First-principles data

NaPd3Ge2 [#191]
functional: r2SCAN
highest Γ-point phonon frequency without LO–TO splitting: 240 cm-1
wavenumber of the softest optical phonon: 57 cm-1
frequency of Na vibrating in phase with its periodic images: 121 cm-1

KCO2N5 [P21/c]
functional: r2SCAN
highest Γ-point phonon frequency without LO–TO splitting: 1558 cm-1
differential Raman cross-section per unit volume of the most intense peak between 120 and 400 cm⁻¹: 71.3 10⁻⁹ per cm and steradian
area of the dominant Raman band in the 120–400 cm⁻¹ window normalised to the whole-spectrum area: 8 %
total Raman scattering efficiency in the 120–400 cm⁻¹ range (excluding LO modes): 286.3 10⁻⁹ per cm and steradian